Computed values

At the PBEsol level, W3Ge2 (I4/mmm) shows a conventional cell volume of 152.2 Å³, a number of formula units Z of 2 and a volume per atom of 15.22 Å³. According to r²SCAN, Ti₅InBi₂ (No. 140) has a volume of the conventional unit cell (32 atoms) of 623.3 Å³. According to rev-vdW-DF2, InAlP₂S₈ (No. 16) has a volume of the conventional unit cell of 321.6 Å³ and a number of formula units Z of 1. At the LDA level, ordered Ge₀.₅Sn₀.₅O (No. 99) shows a conventional cell volume of 59.48 Å³, a number of atoms in the cell of 4 and a volume per atom of 14.87 Å³. At the PET-OMat-S (machine-learned potential) level, magnesite (MgCO3) (R-3c) shows a cell volume (hexagonal axes, 30 atoms) of 289.4 Å³. At the r²SCAN level, Cs₆Au₅Br (No. 12) shows a cell volume of 1159 Å³ and a number of formula units Z of 2. According to r2SCAN+rVV10, ZrV₂S₅ (No. 2) has a volume of the unit cell (Z = 2) of 311.8 Å³. According to revTPSS, NbW₅ (No. 65) has a volume of the unit cell (12 atoms) of 191.3 Å³. According to PET-MAD-S 1.6+D3(BJ) (machine-learned potential), ScAl₄N₅ (No. 119) has a unit-cell volume of 221.3 Å³ and a number of formula units Z of 2. According to PET-OMat-S (machine-learned potential), TiWCo₂ (No. 123) has a unit cell volume (4 atoms) of 52.28 Å³ and a volume per atom of 13.07 Å³. According to LDA, KCaCoH₆ (No. 216) has a unit cell volume (36 atoms) of 365.9 Å³. According to MACE-MPA-0 (machine-learned potential), Pb₃Zn₂S₅ (No. 139) has a cell volume of 478.4 Å³, a number of atoms in the cell of 20 and a volume per atom of 23.92 Å³. At the PBE0 level, AlB2-type TaB2 (P6/mmm) shows a unit cell volume of 27.18 Å³, a number of formula units Z of 1 and a volume per atom of 9.060 Å³. At the PET-OMat-S (machine-learned potential) level, Cr₃Se₄ (No. 12) shows a conventional cell volume (14 atoms) of 280.9 Å³. According to r²SCAN, NaAgAl₂S₄ (No. 7) has a unit cell volume (16 atoms) of 354.6 Å³. At the PBE level, ZnO (F-43m) shows a volume of the conventional unit cell of 99.18 Å³ and a number of formula units Z of 4.